DFT results

Cu8Au2Si (C2/m), (20-1) surface
functional: r2SCAN meta-GGA
work function: 4.79 eV

ScLuO3 (Ia-3), random alloy
functional: r2SCAN meta-GGA
mean nearest neighbour distances (Sc–O): 2.14 Å
mean nearest neighbour distances (Lu–O): 2.21 Å

CaSnVO<sub>5</sub> (calcium tin vanadium oxide) (C2/c, monoclinic)
functional: r2SCAN+U
net magnetic moment: 0.00 μB/atom

BaPtZnIn2 (P4/nmm)
functional: r2SCAN meta-GGA
quadrupole coupling size (Zn): 5.25 MHz
highest NQR line (Zn): 1.57 MHz

germania (Ima2, orthorhombic)
functional: r2SCAN meta-GGA
mean electron effective mass: 0.52 m_e

Er<sub>2</sub>Rh<sub>3</sub>Ga<sub>5</sub> intermetallic (Ibam, orthorhombic), (101)-oriented surface
functional: r2SCAN meta-GGA
work function: 4.03 eV

yttrium niobate (P2/c, monoclinic)
functional: r2SCAN meta-GGA
lowest optical phonon at the zone centre (negative if imaginary): 138.2 cm⁻¹
mean electronic relative permittivity: 4.548
long-wavelength refractive index (mean over directions): 2.133

CaAu<sub>2</sub>Al<sub>3</sub> intermetallic (C2/m, monoclinic)
functional: r2SCAN meta-GGA
mean Bader charge (Ca): 1.43 e
mean Bader charge (Au): -2.97 e
mean Bader charge (Al): 1.50 e

Ca<sub>3</sub>Mg<sub>3</sub>In<sub>2</sub>Ga intermetallic (P-62m, hexagonal), (11-21)-oriented surface, outermost layer Mg, subsurface Ga
functional: r2SCAN meta-GGA
work function: 3.67 eV

ZrAuGaSn intermetallic (Pmmm, orthorhombic)
functional: r2SCAN meta-GGA
states at the Fermi level: 0.38 per eV per atom

Ba<sub>4</sub>Ru<sub>3</sub>O<sub>10</sub> (barium ruthenium oxide) (I4/mmm, tetragonal)
functional: r2SCAN meta-GGA
magnetisation: 0.31 T
spin polarisation at Fermi level: -81 %

M-fergusonite terbium niobate, (11-1)-oriented surface, outermost layer O, subsurface Tb
functional: r2SCAN meta-GGA
outer atoms move out from slab middle (O): 0.08 Å

Bi<sub>2</sub>TbO<sub>4</sub>Br (P4/mmm, tetragonal), temperature: 300 K
functional: r2SCAN meta-GGA
median speed (heat carriers along the best direction): 1.9 km/s
median lifetime (heat carriers along the best direction): 17 ps

NdMn<sub>12</sub> intermetallic (I-4m2, tetragonal)
functional: r2SCAN meta-GGA
plasma frequency: 1.16 eV
rms Fermi velocity: 1.48 ×10⁵ m/s
resistivity times mean free path: 60.1 ×10⁻¹⁶ Ω m²
lowest plasma frequency: 0.84 eV
highest plasma frequency: 1.62 eV
resistivity times mean free path along best axis: 31.3 ×10⁻¹⁶ Ω m²

NaCuMnSe<sub>2</sub> (sodium copper manganese selenide) (P3m1, trigonal), (01-12)-oriented surface
functional: r2SCAN meta-GGA
surface energy: 0.43 J/m2

Th<sub>2</sub>RuSe (thorium ruthenium selenide) (R-3m, rhombohedral)
functional: r2SCAN+rVV10
unscreened plasma energy of free electrons: 2.67 eV
least unscreened plasma energy over polarisations: 1.22 eV
lowest plasmon: 12.28 eV
sunlight absorbed by an opaque piece: 53 %
daylight through a 10 nm film: 29 %
width of hyperbolic range: 0.00 eV